GaMg$_2$SbN$_4$ [Pmn2$_1$] by DFT-r2SCAN => computed least direct gap with spin-orbit coupling 1.86 eV
Fe-Ni-Al compound Fe$_2$NiAl$_4$ [I4/mmm] by DFT-r2SCAN => states at the Fermi level 0.26 per eV per atom
RbNaS (rubidium sodium sulfide) [P4/nmm], P$_\text{S}$, in the growth that favours it most by r²SCAN+rVV10 with HSE06 band edges => formation energy with Fermi level at valence band top (charge +2) 0.24 eV, formation energy with Fermi level at valence band top (charge +1) 0.28 eV, formation energy with Fermi level at valence band top (charge 0) 0.91 eV, formation energy with Fermi level at valence band top (charge -1) 2.94 eV
Mg-Fe-Rh compound Mg$_5$FeRh$_6$ [Immm] by r²SCAN, from the optical spectrum => plasma energy of the free electrons 4.61 eV
Sc2Sb4O8BrCl [I4/mmm] by DFT-PBEsol => mean electron mass 0.24 m_e
TaSe [R-3m], (0001) surface, ending in Se over Ta by r²SCAN+rVV10 => work function 4.96 eV
ScSb$_3$Te$_6$ [R$\bar{3}$m], Sb$_\text{Sc}$, in the growth that favours it most by r²SCAN+rVV10 with HSE06 band edges (remark: further charges may be stable; Its formation energy is below zero at every Fermi level, so either the crystal takes up this defect in bulk, or a competing phase that would limit it isn't listed) => formation energy with Fermi level at valence band top (charge 0) -0.23 eV
Au-Ag-In-Sn compound AuAgIn$_3$Sn [Pmm2], at 1.5 GPa by DFT-r2SCAN => lattice constant a 4.647 Å, lattice constant b 4.657 Å, lattice constant c 6.567 Å, density 8.973 g/cm³, mean distance to the nearest neighbour 2.843 Å, shortest distance from Ag to its first shell of neighbours 2.841 Å